monoclinic strontium calcium hafnium oxide SrCa₃Hf₄O₁₂ (space group Pm, #6) was studied in r²SCAN, where its peak center of the strongest Raman line equals 438 cm^-1, its percentage of the total Raman spectral area in the strongest line equals 15, its Raman scattering efficiency S of the strongest mode equals 24 ×10⁻⁹ per cm per sr, its total Raman scattering efficiency equals 160 ×10⁻⁹ per cm per sr and its average electronic dielectric constant equals 4.09. KSr(CO3)F (space group P-6m2) was studied in r²SCAN, where its peak center of the strongest Raman line equals 104 cm^-1, its percentage of the total Raman spectral area in the strongest line equals 76, its Raman scattering efficiency S of the strongest mode equals 110 ×10⁻⁹ per cm per sr, its total Raman scattering efficiency equals 140 ×10⁻⁹ per cm per sr and its average electronic dielectric constant equals 2.25. Within r²SCAN, Cu2CdSiSeS3 (space group Cm) is found to have a peak center of the strongest Raman line of 338 cm^-1, a percentage of the total Raman spectral area in the strongest line of 27, a Raman scattering efficiency S of the strongest mode of 2000 ×10⁻⁹ per cm per sr, a total Raman scattering efficiency of 7200 ×10⁻⁹ per cm per sr and an average electronic dielectric constant of 7.16. Within r²SCAN, M-fergusonite LuNbO₄ is found to have a peak center of the strongest Raman line of 812 cm^-1, a percentage of the total Raman spectral area in the strongest line of 34, a Raman scattering efficiency S of the strongest mode of 490 ×10⁻⁹ per cm per sr, a total Raman scattering efficiency of 1400 ×10⁻⁹ per cm per sr and an average electronic dielectric constant of 4.62. Within r²SCAN+rVV10 and r²SCAN, tetragonal Hg₂GeSe₄ (space group I4̄, #82) is found to have a peak center of the strongest Raman line of 136 cm^-1, a percentage of the total Raman spectral area in the strongest line of 37, a Raman scattering efficiency S of the strongest mode of 13000 ×10⁻⁹ per cm per sr, a total Raman scattering efficiency of 36000 ×10⁻⁹ per cm per sr and an average electronic dielectric constant of 9.42. tetragonal dysprosium silver telluride DyAgTe₂ (space group P4̄2₁m, #113) was studied in r²SCAN+rVV10 and r²SCAN, where its peak center of the strongest Raman line equals 130 cm^-1, its percentage of the total Raman spectral area in the strongest line equals 49, its Raman scattering efficiency S of the strongest mode equals 3000 ×10⁻⁹ per cm per sr, its total Raman scattering efficiency equals 6000 ×10⁻⁹ per cm per sr and its average electronic dielectric constant equals 9.95. Within r²SCAN, hexagonal strontium magnesium fluoride Sr₄Mg₃F₁₄ (space group P6̄2m, #189) is found to have a peak center of the strongest Raman line of 246 cm^-1, a percentage of the total Raman spectral area in the strongest line of 18, a Raman scattering efficiency S of the strongest mode of 3.0 ×10⁻⁹ per cm per sr, a total Raman scattering efficiency of 16 ×10⁻⁹ per cm per sr and an average electronic dielectric constant of 2.17. orthorhombic CaAlPO (space group Pmc2₁, #26) was studied in r²SCAN, where its peak center of the strongest Raman line equals 384 cm^-1, its percentage of the total Raman spectral area in the strongest line equals 27, its Raman scattering efficiency S of the strongest mode equals 170 ×10⁻⁹ per cm per sr, its total Raman scattering efficiency equals 620 ×10⁻⁹ per cm per sr and its average electronic dielectric constant equals 4.98.